Task: estimate the GGA-PBEsol result for H4CuO2Br2 (space group C2/m) (remark: not the ground state).
Answer: volume of the conventional unit cell (18 atoms) 272.3 Å³ and volume per atom 15.13 Å³

Task: estimate the r²SCAN result for O11Ti4Y2 (space group C2/c).
Answer: volume of the conventional unit cell (68 atoms) 792.2 Å³

Q: What does GGA-PBE give for Cd4Mg2SSe5 (space group P3m1)?
A: The volume of the conventional unit cell is 338.1 Å³ and the number of formula units Z is 1.

Q: What does r²SCAN give for Al5Co4Cu (space group P4/mmm)?
A: The volume of the conventional unit cell (10 atoms) is 115.5 Å³.

Q: What does r2SCAN+rVV10 give for CsNb16Si4Te16 (space group P4/m)?
A: The volume of the conventional unit cell (Z = 1) is 1050 Å³ and the volume per atom is 28.38 Å³.

Q: What does r2SCAN+rVV10 give for AgCl5Cs2Rb (space group Cmc21)?
A: The volume of the conventional unit cell (Z = 4) is 1168 Å³ and the volume per atom is 32.45 Å³.

Q: What does SevenNet-0 (machine-learned potential) give for ScBi2FeO6 (space group R3)?
A: The volume of the conventional unit cell (hexagonal axes) is 403.5 Å³, the number of formula units Z is 3 and the volume per atom is 13.45 Å³.

Q: What does r²SCAN give for SrBe2P2 (space group P-3m1)?
A: The volume of the conventional unit cell is 87.10 Å³ and the number of formula units Z is 1.

Task: estimate the r2SCAN+D3(BJ) result for CdMgSe3Zn (space group P63mc).
Answer: volume of the conventional unit cell 306.0 Å³, number of atoms in the cell 12 and volume per atom 25.50 Å³

Task: estimate the r2SCAN+rVV10 result for Al2CO5 (space group P-1).
Answer: volume of the conventional unit cell (16 atoms) 162.2 Å³

Task: estimate the r2SCANh result for MoF3 (molybdenum trifluoride) (space group R-3c).
Answer: volume of the conventional unit cell (hexagonal axes) 340.1 Å³ and number of formula units Z 6

Q: What does HSE give for F6KTl3 (space group Fm-3m)?
A: The volume of the conventional unit cell is 816.0 Å³ and the number of formula units Z is 4.